DFT-r2SCAN predicts that a Li interstitial defect in Zn5Te4Se (space group P3m1) (remark: may include the filling of a band) has a binding energy of an extra lithium atom to the host lattice of -0.19 eV and an intercalation voltage for one added Li atom of -0.19 V.